Computed values

At the r²SCAN+rVV10 shifted to the HSE06 gap level, monoclinic PmPaSe4 in C2/m shows a RI at 589 nm (almost normal to the bc plane) of 2.55, an index of refraction at 589 nm for light polarized 5° from the c-axis of 3.16 and an index of refraction for b-polarized light (589 nm) of 3.16.

At the r²SCAN+rVV10 shifted to the HSE06 gap level, C10H14O3S2 in P21 shows a real part of the refractive index at 589 nm with the electric field 29° off the a axis of 1.73, an index of refraction at 589 nm for light polarized 23° from the c-axis of 1.83 and an index of refraction for b-polarized light (589 nm) of 1.84.

At the r²SCAN+U shifted to the HSE06 gap level, trigonal CoPtF6 in P-31c shows a n_o(589 nm) of 1.84 and a refractive index along the c axis at 589 nm of 1.88.

At the r²SCAN shifted to the HSE06 gap level, monoclinic K3MoO3(PO4) in C2/m shows an index of refraction at 589 nm for light polarized 4° from the c-axis of 1.70, an index of refraction for b-polarized light (589 nm) of 1.80 and a RI at 589 nm (almost normal to the bc plane) of 1.80.

At the r²SCAN+U shifted to the HSE06 gap level, rhombohedral NaSr3UO6 in R-3c shows a n_o(589 nm) of 1.89 and a refractive index along the c axis at 589 nm of 1.88.

According to r²SCAN shifted to the HSE06 gap, K3CrRh2Se6 in C2/m has a refractive index n for 589 nm light polarised normal to (001) of 2.99, a real part of the refractive index at 589 nm with the electric field 31° off the a axis of 3.91 and a 589 nm refractive index along an indicatrix axis inclined at 31° to b of 3.92.

According to r²SCAN shifted to the HSE06 gap, orthorhombic FrLiLa2O4 in Cmcm has a refractive index along the a axis at 589 nm of 1.99, an index of refraction for b-polarized light (589 nm) of 1.97 and a refractive index along the c axis at 589 nm of 1.99.

At the r²SCAN+rVV10 shifted to the HSE06 gap level, monoclinic TlSmP2Se6 in P2_1 shows an index of refraction for b-polarized light (589 nm) of 3.03, a real part of the refractive index at 589 nm with the electric field 18° off the a axis of 3.05 and an index of refraction at 589 nm for light polarized 19° from the c-axis of 3.13.

At the r²SCAN+rVV10 shifted to the HSE06 gap level, CsAsPo2 in R-3m shows a n_o(589 nm) of 4.72 and a refractive index along the c axis at 589 nm of 5.14.

At the r²SCAN+rVV10 shifted to the HSE06 gap level, CsRbAgP in P21/m shows a real part of the refractive index at 589 nm with the electric field 36° off the a axis of 2.53, an index of refraction at 589 nm for light polarized 53° from the c-axis of 3.13 and an index of refraction for b-polarized light (589 nm) of 3.53.

According to r²SCAN shifted to the HSE06 gap, monoclinic Sr2P6O17 in P2_1 has an index of refraction for b-polarized light (589 nm) of 1.59, an index of refraction at 589 nm for light polarized 31° from the c-axis of 1.60 and a real part of the refractive index at 589 nm with the electric field 47° off the a axis of 1.60.

At the r²SCAN+rVV10 shifted to the HSE06 gap level, rhombohedral RbIn2NpI6 in R3 shows a n_o(589 nm) of 2.13 and a refractive index along the c axis at 589 nm of 2.12.